Simulation summary

AlAg7 in I4/mmm; GGA-PBEsol; unit cell volume (16 atoms) 262.9 Å³
Nb20Sc4S41 in R3m; r2SCAN+rVV10; unit cell volume (hexagonal axes, 195 atoms) 3840 Å³
MgSrSi in Pnma; GGA-PBEsol; unit cell volume 296.2 Å³; number of atoms in the cell 12
RhV3 in Pm-3n; GGA-PBE; unit cell volume (8 atoms) 108.8 Å³
Au4MgSc3 in Im-3m; r2SCAN+rVV10; unit cell volume (Z = 2) 299.2 Å³
Sr4PBiO in I4mm; LDA; unit cell volume (Z = 2) 388.2 Å³; volume per atom 27.73 Å³
NbMo3Se8 in Pm; PBE+D3(BJ); unit cell volume (12 atoms) 240.5 Å³
CaSn2Bi2 in R-3m; HSE06; unit cell volume (hexagonal axes, 15 atoms) 487.2 Å³
TiTa3C4 in Pm-3m; r²SCAN; unit cell volume 87.12 Å³; number of formula units Z 1; volume per atom 10.89 Å³
V5Mn3Mg17O25 in Cm; r2SCAN+U; unit cell volume (100 atoms) 966.0 Å³; volume per atom 9.660 Å³
B2 RhFe in Pm-3m; GGA-PBEsol; unit cell volume 26.32 Å³; number of formula units Z 1
Mo6LiNa3Se8 in P-1; r²SCAN; unit cell volume 363.8 Å³; number of formula units Z 1
Rb3U2NpS6 in C2/m; r2SCAN+rVV10; unit cell volume (24 atoms) 682.3 Å³; volume per atom 28.43 Å³
C7H6ClNO4S in P-1; PET-OMat-S+D3(BJ) (machine-learned potential); unit cell volume 434.4 Å³; number of atoms in the cell 40
TlAg2MnCl6 in P1; r2SCAN+U+rVV10; unit cell volume 245.6 Å³; number of atoms in the cell 10
In3Pd2IrY3 in P-62m; r²SCAN; unit cell volume (9 atoms) 195.6 Å³
Ca2Ni2In in C2/c; r²SCAN; unit cell volume (20 atoms) 417.0 Å³; volume per atom 20.85 Å³
BiTaS4 in C2/m; r2SCAN+rVV10; unit cell volume (Z = 2) 282.7 Å³; volume per atom 23.56 Å³
ordered W0.5Mo1.5IrPt in Pmm2; GGA-PBE; unit cell volume 121.6 Å³; number of atoms in the cell 8
Be2CuCa2P3 in P6_3/mmc; r2SCANh; unit cell volume (16 atoms) 273.4 Å³
SiO2 (silica) in Cc; r²SCAN; unit cell volume (Z = 8) 361.4 Å³
Ag3RbTe2 in C2/m; HSE06+D3; unit cell volume (24 atoms) 638.4 Å³; volume per atom 26.60 Å³
FeSb2 (iron diantimonide) in I4/mcm; MACE-MPA-0 (machine-learned potential); unit cell volume 238.6 Å³; number of formula units Z 4; volume per atom 19.89 Å³
V2Ta5 in I4/mmm; r²SCAN; unit cell volume 235.5 Å³; number of formula units Z 2
BaSrSnTiO6 in Pmmm; GGA-PBEsol; unit cell volume (10 atoms) 130.0 Å³
PdU2C2 in I4/mmm; GGA-PBEsol; unit cell volume 149.5 Å³; number of atoms in the cell 10; volume per atom 14.95 Å³
RbAlF4 (rubidium tetrafluoroaluminate) in P4/mmm; r²SCAN; unit cell volume (12 atoms) 171.8 Å³
ordered In0.5Al0.5P0.25Sb0.75 in R3m; GGA-PBEsol; unit cell volume (hexagonal axes, 48 atoms) 1416 Å³
Ni3Ru4Rh in P2/m; vdW-DF3-opt2; unit cell volume (8 atoms) 101.2 Å³
Co3FeZr2 in R-3m; revTPSS; unit cell volume (hexagonal axes, Z = 3) 242.6 Å³; volume per atom 13.48 Å³
rocksalt lanthanum phosphide; r2SCAN+rVV10; unit cell volume 221.5 Å³; number of formula units Z 4
ordered Ga0.2Al0.8Sb in Imm2; MACE-MPA-0+D3(BJ) (machine-learned potential); unit cell volume (20 atoms) 577.6 Å³